Calculated properties

| Compound | Symmetry | Theory | Result |
|---|---|---|---|
| SrLa2Sc2O7 | No. 139 | r²SCAN | unit cell volume (Z = 2) 341.3 Å³ |
| Sc3CoGe3 | No. 62 | GGA-PBE | unit cell volume (28 atoms) 494.2 Å³ |
| TiMo2 | No. 227 | SevenNet-l3i5 (machine-learned potential) | unit cell volume 407.7 Å³; number of atoms in the cell 24 |
| TaSi3Ge4 | No. 6 | HSE | cell volume 181.6 Å³; number of atoms in the cell 8; volume per atom 22.69 Å³ |